Simulation summary

LaY₄Al₂ (R3̄m, no. 166) by SevenNet-l3i5 (machine-learned potential) -> unit cell volume (hexagonal axes) 592.0 Å³, number of formula units Z 3
NaMo3S3 (P63/m) by r2SCAN -> conventional cell volume (14 atoms) 272.7 Å³
rubidium tin tribromide (R3c, no. 161) by r2SCAN+rVV10 -> unit cell volume (hexagonal axes) 1103 Å³, number of atoms in the cell 30, volume per atom 36.77 Å³
In₃Se₂S₂ (C2/m, no. 12) by r2SCAN+D3(BJ)-ATM -> unit cell volume (Z = 2) 330.4 Å³, volume per atom 23.60 Å³
Ba₂Ag₃P (Pmm2, no. 25) by PBEsol -> cell volume V 161.4 Å³, number of atoms in the cell 6
Ni₆ZnAl₅ (Cmmm, no. 65) by r2SCAN -> unit cell volume (24 atoms) 281.0 Å³
tetramanganese nitride (P4̄3m, no. 215) by PBEsol (remark: doubtful) -> unit cell volume (5 atoms) 50.61 Å³
scandium sesquioxide (P6₃/mmc, no. 194) by MS-PBEl -> cell volume V (Z = 2) 126.7 Å³, volume per atom 12.67 Å³